Calculated properties

Crystal	Symmetry	Method	Remark	Result
Ti3W5O16	P1, #1	r2SCAN	-	unit cell volume (24 atoms) 241.8 Å³
AuSb9	R3m	r2SCAN	-	cell volume (hexagonal axes, Z = 3) 867.6 Å³
Se (selenium)	P42/mnm, #136	r2SCAN+rVV10	doubtful: the k-mesh, or the interpolation on it, may be too coarse	unit-cell volume (4 atoms) 107.0 Å³
Cu2HgGeSTe3	Cm	r2SCAN	-	cell volume V (Z = 2) 420.9 Å³; volume per atom 26.31 Å³
KCd2InSe2S2	Fmm2	r2SCAN	-	conventional cell volume 922.1 Å³; number of formula units Z 4; volume per atom 28.81 Å³
SrZnSb3	C2/m, #12	r2SCAN	-	cell volume V (Z = 4) 599.0 Å³; volume per atom 29.95 Å³
ZnMoO3	R3c, #161	r2SCAN	-	unit-cell volume (hexagonal axes) 323.6 Å³; number of formula units Z 6; volume per atom 10.79 Å³
ZrNbSi2P2	P4mm, #99	WC	-	cell volume (Z = 1) 94.80 Å³
AgCuMnCl6	P-31c	r2SCAN+U	-	volume of the unit cell (Z = 2) 390.4 Å³
CaPdAuAg	I-4m2, #119	r2SCAN	-	unit cell volume (8 atoms) 149.7 Å³; volume per atom 18.72 Å³
TlVN2	Fd-3m, #227	HSE06	-	volume of the conventional unit cell 548.2 Å³; number of atoms in the cell 32
TlCa23Zr3TaO32	Fmm2, #42	r2SCAN0	-	volume of the unit cell (Z = 4) 3487 Å³
SnTiC2	R-3m, #166	PET-OMat-S (machine-learned potential)	-	unit cell volume (hexagonal axes) 143.5 Å³; number of formula units Z 3
Mg2WSe4	P-4m2, #115	r2SCAN+rVV10	-	unit cell volume (Z = 4) 631.1 Å³
GaAsTe2	R-3m, #166	PET-OMat-S (machine-learned potential)	-	cell volume (hexagonal axes, 12 atoms) 317.1 Å³
TaPd2Au	Pmmm	r2SCAN	-	volume of the conventional unit cell (Z = 1) 64.00 Å³; volume per atom 16.00 Å³
Ni2PdTe2	C2/c	r2SCAN	-	unit-cell volume 358.0 Å³; number of formula units Z 4
LaFe2Pb2	I4/mmm, #139	PBEsol	-	unit cell volume 223.6 Å³; number of formula units Z 2
BaCu2Se2	Pnma, #62	LDA	-	cell volume 405.1 Å³; number of formula units Z 4
HfPtSi	Pnma	LDA	-	cell volume V 185.4 Å³; number of atoms in the cell 12; volume per atom 15.45 Å³
Li4MgCd3	P-4m2, #115	r2SCAN	-	cell volume 151.1 Å³; number of atoms in the cell 8
FePt6Si	P4/mmm, #123	MACE-MPA-0 (machine-learned potential)	-	unit-cell volume 119.4 Å³; number of atoms in the cell 8
HgO (mercury(II) oxide)	I41md, #109	r2SCAN+rVV10	-	volume of the conventional unit cell 111.9 Å³; number of formula units Z 4
LaAuSe2	Pnnm, #58	PBEsol	-	volume of the conventional unit cell 218.0 Å³; number of formula units Z 2; volume per atom 27.25 Å³
CdH2	P42/mnm, #136	r2SCAN	-	volume of the unit cell 69.95 Å³; number of formula units Z 2
C11H13N3O3	P-1	r2SCAN+rVV10	-	conventional cell volume 543.6 Å³; number of atoms in the cell 60
La2NiS4	I4/mmm, #139	PBE	-	unit cell volume (Z = 2) 324.9 Å³; volume per atom 23.21 Å³
La2Os3B5	C2	r2SCAN+rVV10	-	cell volume V (Z = 2) 283.4 Å³
SrMg2N2	P-3m1, #164	OFR2	-	cell volume (Z = 1) 71.11 Å³
AlN (aluminum nitride)	-	PBE	-	unit cell volume 42.52 Å³; number of atoms in the cell 4
TmTi31C32	Cm, #8	r2SCAN	-	volume of the conventional unit cell 1332 Å³; number of atoms in the cell 128; volume per atom 10.41 Å³
zinc blende beryllium oxide	-	r2SCAN+rVV10	-	cell volume 54.48 Å³; number of atoms in the cell 8